Calculated properties

Task: estimate the r2SCAN+U result for monoclinic LiMnPaO₅ (C2/c).
Answer: site moments (Mn) 2.59 μB and site moments (Pa) 0.04 μB

Q: What does PBEsol+U give for rhombohedral ordered Mg₁.₅Zn₀.₅VO₄ (R3̄m) (+2.4% uniaxial strain along [0001])?
A: The magnetic moment is 0.14 μB per atom.

Q: What does r2SCAN+rVV10 give for monoclinic Ga₂TeSeS (Cc)?
A: The field gradient Vzz (Te) is -52.1 ×10²¹ V/m², the field gradient's asymmetry (Te) is 0.39, the field gradient Vzz (Se) is -20.3 ×10²¹ V/m², the field gradient's asymmetry (Se) is 0.23, the field gradient Vzz (S) is -10.7 ×10²¹ V/m² and the field gradient's asymmetry (S) is 0.26.

Task: estimate the r²SCAN result for neutral V_{Sr} in langasite-type Sr₃Al₃TaSi₂O₁₄ (Sr-rich).
Answer: change of net moment 0.0 μB

Q: What does r²SCAN give for CaWO4 (P2/c) (remark: doubtful: two programs disagree under PBEsol)?
A: The mean lattice thermal conductivity at 300 K is 3.344 W/(m K) and the mean lattice thermal conductivity at 300 K with a single isotope of each element is 3.352 W/(m K).
Measurements on CaWO4 (I41/a) find a thermal conductivity of 4.6 W/(m K) (single crystal).

Task: estimate the r²SCAN result for orthorhombic Ti₃CuO(010) (Cmcm) (terminated by half a layer of O over Ti).
Answer: outer atoms move out from slab middle (O) -0.18 Å

Task: estimate the r2SCAN+U result for trigonal CsV₂WO₈ (P3̄m1).
Answer: colour CIELAB (L*) 33, colour CIELAB (a*) -1, colour CIELAB (b*) -14 and colour CIELAB (C*) 14

Task: estimate the r²SCAN result for MAX-phase Ti₂GeC(101̄0).
Answer: surface energy 1.83 J/m²

Task: estimate the r2SCAN+U result for monoclinic Mn₂FeSbO₆ (P2₁/c).
Answer: theoretical band gap 1.80 eV

Task: estimate the r2SCAN+U+rVV10 result for triclinic KCu₂TcBr₈ (P1̄).
Answer: volume 28.4 Å³ per atom

Task: estimate the r²SCAN result for Zr2ZnP (P21/m) (remark: metallic, and in good metals electrons carry most of the heat).
Answer: bulk over shear modulus 1.60, longitudinal sound speed 6.20 km/s, transverse sound speed 3.62 km/s, mean sound speed 4.01 km/s, Debye temperature 460 K and minimum lattice thermal conductivity 1.1 W/(m K)

Q: What does r2SCAN+U give for Ba3CeU2O9 (P3m1)?
A: The formation energy is -3.45 eV per atom.

Task: estimate the r2SCAN+rVV10 result for monoclinic CsCrP₂Se₅S₂ (C2).
Answer: Neel temperature 6.5 K, mean field temperature 20 K, Curie Weiss temperature -28 K, magnon bandwidth 4.1 meV and fastest magnon speed 3.1 km/s

Q: What does r2SCAN+rVV10 give for rhombohedral Ta₃CSe₃ (R3̄) (remark: metallic, and in good metals electrons carry most of the heat)?
A: The bulk over shear modulus is 1.92, the longitudinal sound speed is 3.26 km/s, the transverse sound speed is 1.81 km/s, the mean sound speed is 2.02 km/s, the Debye temperature is 227 K and the minimum lattice thermal conductivity is 0.55 W/(m K).

Task: estimate the r2SCAN+rVV10 shifted to the HSE06 gap result for orthorhombic Li₃IBr₂ (Imm2).
Answer: onset of direct absorption at 1 per μm 5.62 eV, theoretical onset above band gap 0.31 eV, onset of direct absorption at 10 per μm 6.33 eV, direct absorption at 589 nm 0.00 per μm and efficiency of an ideal solar cell 0.5 μm thick by direct absorption 0.0 %

Task: estimate the r2SCAN+rVV10 result for Li₂PdO₂(001) (Immm) with a ScSe(100) (Fm3̄m) overlayer (remark: this method failed a lab check: work of separation).
Answer: work of separation 1.80 J/m²